Within r²SCAN, AgPd2Sr2 [C2/c, no. 15] is found to have a nearest-neighbour spacing d(Pd–Pd) of 2.75 Å, a nearest-neighbour Pd–Ag distance of 2.77 Å and a nearest-neighbour Sr–Pd distance of 3.11 Å. Within r²SCAN, TlCu3S2 [C2/m] is found to have an elastic stiffness constant C11 of 99.8 GPa, an elastic stiffness constant C12 of 30.6 GPa, an elastic stiffness constant C13 of 38.5 GPa, an elastic stiffness constant C22 of 92.8 GPa, an elastic stiffness constant C23 of 33.7 GPa and an elastic stiffness constant C33 of 63.3 GPa. Ca2NiO4 [I4/mmm] was studied in r²SCAN+U, where its volume dependence of the magnetic moment, ∂ln m/∂ln V equals 3.00 and its incompressibility K equals 134 GPa. the ErB2C2(001) surface [P4/mbm, no. 127] (terminated by half a layer of Er over B2C2) was studied in r²SCAN, where its E_surf equals 1.81 J m⁻². The point defect Cr_Si in monoclinic BaSi2O5 (8f site at (0.07, 0.11, 0.77), most favorable growth conditions for the defect) was studied in r²SCAN with HSE06 band edges, where its E_f(q = +2, EF = E_VBM) equals -1.75 eV, its E_f(q = +1, EF = E_VBM) equals -0.97 eV, its E_f(q = 0, EF = E_VBM) equals 1.13 eV, its E_f(q = -1, EF = E_VBM) equals 5.50 eV, its E_f(q = -2, EF = E_VBM) equals 11.43 eV and its E_f(q = -3, EF = E_VBM) equals 18.36 eV. Within r²SCAN, LaAs2P3 [P21/m, no. 11] (calculated at 600 K) is found to have a lattice contribution to the thermal conductivity of 1.1 W m⁻¹ K⁻¹, an isotopically pure lattice thermal conductivity of 1.1 W m⁻¹ K⁻¹, a lattice contribution to the thermal conductivity with 100 nm grains of 0.99 W m⁻¹ K⁻¹, a lattice thermal diffusivity αL of 0.63 mm²/s, a CV per unit volume of 1.79 MJ/(m³ K) and a specific-heat-weighted anharmonic phonon linewidth in percent of frequency of 4.5. Cr4AlCuSe8 [F-43m, no. 216] was studied in r²SCAN, where its magnetic ordering (Curie) temperature equals 39 K, its mean-field transition temperature TMF equals 204 K, its Curie-Weiss temperature θCW equals 204 K and its magnon bandwidth equals 59 meV. MgSb4Se7 [C2/m] was studied in HSE06 + spin-orbit coupling, where its undoped conductivity σ divided by scattering time τ at room temperature equals 1.2e-05 ×10¹⁸ per Ω m s, its undoped conductivity σ divided by scattering time τ at 600 K equals 0.014 ×10¹⁸ per Ω m s and its undoped conductivity σ divided by scattering time τ at 900 K equals 0.19 ×10¹⁸ per Ω m s. ZnNiCoY2 [Imm2, no. 44] was studied in r²SCAN, where its electric field gradient Vzz at Y equals 4.74 ×10²¹ V/m², its η of the EFG at Y equals 0.59, its electric field gradient Vzz at Co equals -1.46 ×10²¹ V/m², its η of the EFG at Co equals 0.80, its absolute value of the nuclear quadrupole coupling constant of cobalt equals 14.9 MHz and its position of the highest-frequency peak in the cobalt NQR spectrum equals 2.97 MHz. the HfBa4O6(10-11) surface [R-3c, no. 167] (terminated by Ba over O, from the bulk band edges) was studied in HSE06, where its VBM depth below vacuum equals 4.59 eV. Within r²SCAN+U, GeV2O4 [Fd-3m, no. 227] (temperature: 300) (remark: without scattering by spins) is found to have a lattice thermal conductivity along the most conductive direction at room temperature (BTE, r2SCAN+U) of 44.97 W m⁻¹ K⁻¹, an average κL at room temperature without isotope scattering (r2SCAN+U, phonon BTE) of 46.11 W m⁻¹ K⁻¹, a r2SCAN+U phonon thermal conductivity in the a direction at room temperature from Boltzmann transport theory of 44.97 W m⁻¹ K⁻¹, a r2SCAN+U phonon thermal conductivity in the b direction at room temperature from the Boltzmann transport equation of 44.97 W m⁻¹ K⁻¹ and a c-axis lattice thermal conductivity at room temperature from the Boltzmann transport equation with r2SCAN+U of 44.97 W m⁻¹ K⁻¹. Within r²SCAN, Pt9Pd2Ru [P4/mmm, no. 123] is found to have a nearest-neighbour spacing d(Pt–Pt) of 2.75 Å, a nearest-neighbour Ru–Pt distance of 2.75 Å and a nearest-neighbour Pd–Pt distance of 2.77 Å. Within PBEsol, TiCuAg [P63/mmc] is found to have an atomic volume of 14.6 Å3/atom. The neutral point defect V_B (site 1 of 2) in rhombohedral Al3NdB4O12 (40-atom cell, μi = μi(pure element)) was studied in PBEsol, where its formation enthalpy equals 11.05 eV. Within r²SCAN+rVV10 with HSE06 band edges, the point defect Sb_Ga in wurtzite GaSb [P63mc, no. 186] (under the most favorable growth conditions for the defect) (remark: further charges may be stable) is found to have a formation energy ΔEf with the Fermi level at the center of the bandgap of 1.65 eV. HfPbSe3 [P-1, no. 2] was studied in DD-r²SCANH, where its calculated band gap equals 1.08 eV.